crystal  method  result
spinel magnesium chromite  r²SCAN+U  Λ_50 (r2SCAN+U phonon BTE, 300 K) 249.6 nm; 4-phonon to total scattering rate ratio τ_4ph⁻¹/τ_tot⁻¹ for heat-carrying modes (phonon BTE, r2SCAN+U, 300 K) 3.2 %; Δκ_lat/κ_lat on full isotopic enrichment of every element (r2SCAN+U, 300 K) 1.92 %
monoclinic cupric oxide  r²SCAN+U  Λ_50 (r2SCAN+U phonon BTE, 300 K) 70.0 nm; 4-phonon to total scattering rate ratio τ_4ph⁻¹/τ_tot⁻¹ for heat-carrying modes (phonon BTE, r2SCAN+U, 300 K) 7.5 %